First-principles data

We ran r2SCAN on Ba2Sr2Zn (#69) and found that its volume of the unit cell (Z = 4) is 974.4 Å³.
We ran PBEsol on CaSnCd2O4 (P1) and found that its volume of the unit cell (Z = 2) is 270.5 Å³.
When Ba2CuNiGe6 (#38) is calculated with MACE-MPA-0 (machine-learned potential), the volume of the unit cell is 429.7 Å³ and the number of formula units Z is 2.
When GeSi4C (#156) is calculated with PBEsol, the volume of the unit cell is 103.8 Å³, the number of atoms in the cell is 6 and the volume per atom is 17.30 Å³.